First-principles data

## BaNiRhGe2 (space group I-4m2)
r2SCAN meta-GGA results
absolute value of eQV_zz/h at the nickel nucleus: 0.517 MHz
max. NQR freq. (Ni): 0.259 MHz
rhodium electric field gradient (Vzz): -0.79 ×10²¹ V/m²
electric field gradient asymmetry η at the rhodium nucleus: 0.00
germanium electric field gradient (Vzz): -2.54 ×10²¹ V/m²
electric field gradient asymmetry η at the germanium nucleus: 0.21

## BaPdAs (space group P63/mmc)
r2SCAN+rVV10 results
absolute value of eQV_zz/h at the arsenic nucleus: 105 MHz
max. NQR freq. (As): 52.5 MHz

## Pd2Cu2Au5 (space group P-1)
r2SCAN meta-GGA results
absolute value of eQV_zz/h at the copper nucleus: 8.02 MHz
max. NQR freq. (Cu): 4.02 MHz

## ScHf2Zn3 (space group P4/mmm)
r2SCAN meta-GGA results
absolute value of eQV_zz/h at the hafnium nucleus: 249 MHz
max. NQR freq. (Hf): 53.4 MHz

## sodium lanthanum sulfide (space group R-3m)
r2SCAN+rVV10 results
absolute value of eQV_zz/h at the lanthanum nucleus: 23.9 MHz
max. NQR freq. (La): 5.12 MHz
sulfur electric field gradient (Vzz): 0.034 ×10²¹ V/m²
electric field gradient asymmetry η at the sulfur nucleus: 0.00
absolute value of eQV_zz/h at the sulfur nucleus: 0.056 MHz
max. NQR freq. (S): 0.028 MHz

## Ca2BiO4 (space group Pbam)
r2SCAN meta-GGA results
absolute value of eQV_zz/h at the bismuth nucleus: 224 MHz
max. NQR freq. (Bi): 34.9 MHz

## CaLaAuTe3 (space group Cmcm)
r2SCAN+rVV10 results
absolute value of eQV_zz/h at the lanthanum nucleus: 10.2 MHz
max. NQR freq. (La): 2.08 MHz

## Pd2CuAl (space group I4/mmm)
r2SCAN meta-GGA results
absolute value of eQV_zz/h at the copper nucleus: 9.80 MHz
max. NQR freq. (Cu): 4.90 MHz
aluminum electric field gradient (Vzz): -0.77 ×10²¹ V/m²
electric field gradient asymmetry η at the aluminum nucleus: 0.00
absolute value of eQV_zz/h at the aluminum nucleus: 2.72 MHz
max. NQR freq. (Al): 0.816 MHz

## EuAt2·2H2O (space group C2/c)
r2SCAN meta-GGA results
absolute value of eQV_zz/h at the oxygen nucleus: 8.15 MHz
max. NQR freq. (O): 2.22 MHz
astatine electric field gradient (Vzz): 16.6 ×10²¹ V/m²
electric field gradient asymmetry η at the astatine nucleus: 0.83

## CsRb2CaCl5 (space group Immm)
r2SCAN+rVV10 results
absolute value of eQV_zz/h at the rubidium nucleus: 10.4 MHz
max. NQR freq. (Rb): 5.22 MHz
calcium electric field gradient (Vzz): 0.64 ×10²¹ V/m²
electric field gradient asymmetry η at the calcium nucleus: 0.55
absolute value of eQV_zz/h at the calcium nucleus: 0.634 MHz
max. NQR freq. (Ca): 0.132 MHz

## AgCd2GaTe4 (space group I-42m)
r2SCAN+rVV10 results
absolute value of eQV_zz/h at the gallium nucleus: 0.680 MHz
max. NQR freq. (Ga): 0.340 MHz
tellurium electric field gradient (Vzz): 22.0 ×10²¹ V/m²
electric field gradient asymmetry η at the tellurium nucleus: 0.50

## CuAuGa2 (space group Imm2)
r2SCAN meta-GGA results
absolute value of eQV_zz/h at the gallium nucleus: 27.3 MHz
max. NQR freq. (Ga): 14.5 MHz

## gadolinium chromate(V) (space group I4122)
r2SCAN+U results
absolute value of eQV_zz/h at the chromium nucleus: 37.8 MHz
max. NQR freq. (Cr): 19.1 MHz
oxygen electric field gradient (Vzz): -4.24 ×10²¹ V/m²
electric field gradient asymmetry η at the oxygen nucleus: 0.97
absolute value of eQV_zz/h at the oxygen nucleus: 2.62 MHz
max. NQR freq. (O): 0.697 MHz

## La5Ga2Bi (space group I4/mcm)
r2SCAN meta-GGA results
absolute value of eQV_zz/h at the bismuth nucleus: 190 MHz
max. NQR freq. (Bi): 31.7 MHz

## LaMgCu10 (space group Pmmm)
r2SCAN meta-GGA results
absolute value of eQV_zz/h at the magnesium nucleus: 7.92 MHz
max. NQR freq. (Mg): 2.37 MHz

## KLi2TiCl6 (space group P-1)
r2SCAN+U+rVV10 results
absolute value of eQV_zz/h at the lithium nucleus: 0.010 MHz
max. NQR freq. (Li): 0.005 MHz
titanium electric field gradient (Vzz): 9.01 ×10²¹ V/m²
electric field gradient asymmetry η at the titanium nucleus: 0.11
absolute value of eQV_zz/h at the titanium nucleus: 53.8 MHz
max. NQR freq. (Ti): 11.5 MHz

## Ba2Co(AsO4)2 (space group P-1)
r2SCAN+U results
absolute value of eQV_zz/h at the cobalt nucleus: 98.9 MHz
max. NQR freq. (Co): 20.4 MHz
arsenic electric field gradient (Vzz): -3.90 ×10²¹ V/m²
electric field gradient asymmetry η at the arsenic nucleus: 0.83
absolute value of eQV_zz/h at the arsenic nucleus: 29.3 MHz
max. NQR freq. (As): 16.3 MHz

## Ti3Ir2Ga3 (space group P-62m)
r2SCAN meta-GGA results
absolute value of eQV_zz/h at the gallium nucleus: 26.9 MHz
max. NQR freq. (Ga): 13.5 MHz

## Cu2MgSiS4 (space group I-42m)
r2SCAN meta-GGA results
absolute value of eQV_zz/h at the magnesium nucleus: 6.55 MHz
max. NQR freq. (Mg): 1.97 MHz
silicon electric field gradient (Vzz): -0.021 ×10²¹ V/m²
electric field gradient asymmetry η at the silicon nucleus: 0.00
sulfur electric field gradient (Vzz): 10.1 ×10²¹ V/m²
electric field gradient asymmetry η at the sulfur nucleus: 0.16

## Mo2CoNi (space group Pmm2)
r2SCAN meta-GGA results
absolute value of eQV_zz/h at the nickel nucleus: 4.90 MHz
max. NQR freq. (Ni): 2.62 MHz

## CaCo4Sn2Ge4 (space group I-42m)
r2SCAN meta-GGA results
absolute value of eQV_zz/h at the germanium nucleus: 79.8 MHz
max. NQR freq. (Ge): 13.3 MHz

## C11H4F3NS (space group P-1)
r2SCAN+rVV10 results
absolute value of eQV_zz/h at the sulfur nucleus: 31.9 MHz
max. NQR freq. (S): 18.1 MHz

## SrHfSb2 (space group R-3m)
r2SCAN+rVV10 results
absolute value of eQV_zz/h at the hafnium nucleus: 480 MHz
max. NQR freq. (Hf): 103 MHz
antimony electric field gradient (Vzz): -3.13 ×10²¹ V/m²
electric field gradient asymmetry η at the antimony nucleus: 0.00
absolute value of eQV_zz/h at the antimony nucleus: 41.1 MHz
max. NQR freq. (Sb): 12.3 MHz

## ZrNbNi6 (space group P-6m2)
r2SCAN meta-GGA results
absolute value of eQV_zz/h at the niobium nucleus: 46.6 MHz
max. NQR freq. (Nb): 7.76 MHz

## LaMgAg4In2 (space group R-3m)
r2SCAN meta-GGA results
absolute value of eQV_zz/h at the magnesium nucleus: 2.10 MHz
max. NQR freq. (Mg): 0.630 MHz
indium electric field gradient (Vzz): 2.15 ×10²¹ V/m²
electric field gradient asymmetry η at the indium nucleus: 0.00
absolute value of eQV_zz/h at the indium nucleus: 40.1 MHz
max. NQR freq. (In): 6.69 MHz

## C8H9BF5NS (space group P-1)
r2SCAN+rVV10 results
absolute value of eQV_zz/h at the nitrogen nucleus: 2.06 MHz
max. NQR freq. (N): 1.73 MHz
sulfur electric field gradient (Vzz): 23.7 ×10²¹ V/m²
electric field gradient asymmetry η at the sulfur nucleus: 0.81
absolute value of eQV_zz/h at the sulfur nucleus: 39.8 MHz
max. NQR freq. (S): 22.0 MHz

## CaPd2Au3 (space group P6/mmm)
r2SCAN meta-GGA results
absolute value of eQV_zz/h at the palladium nucleus: 85.2 MHz
max. NQR freq. (Pd): 25.6 MHz

## Sr2Au4GeSb3 (space group P-4m2)
r2SCAN+rVV10 results
absolute value of eQV_zz/h at the germanium nucleus: 59.2 MHz
max. NQR freq. (Ge): 9.87 MHz

## Ca3TiNb3N8 (space group R-3m)
r2SCAN meta-GGA results
absolute value of eQV_zz/h at the titanium nucleus: 1.66 MHz
max. NQR freq. (Ti): 0.356 MHz
niobium electric field gradient (Vzz): 3.73 ×10²¹ V/m²
electric field gradient asymmetry η at the niobium nucleus: 0.60
absolute value of eQV_zz/h at the niobium nucleus: 28.8 MHz
max. NQR freq. (Nb): 4.66 MHz

## C9H14CuF3O3S (space group P-1)
r2SCAN+rVV10 results
absolute value of eQV_zz/h at the sulfur nucleus: 3.46 MHz
max. NQR freq. (S): 1.81 MHz

## LaSe2S (space group Cmcm)
r2SCAN+rVV10 results
absolute value of eQV_zz/h at the sulfur nucleus: 2.67 MHz
max. NQR freq. (S): 1.34 MHz

## Ruddlesden–Popper Li2SrTa2O7 (space group Cmcm)
r2SCAN meta-GGA results
absolute value of eQV_zz/h at the strontium nucleus: 18.4 MHz
max. NQR freq. (Sr): 2.98 MHz
tantalum electric field gradient (Vzz): -12.7 ×10²¹ V/m²
electric field gradient asymmetry η at the tantalum nucleus: 0.13
absolute value of eQV_zz/h at the tantalum nucleus: 976 MHz
max. NQR freq. (Ta): 209 MHz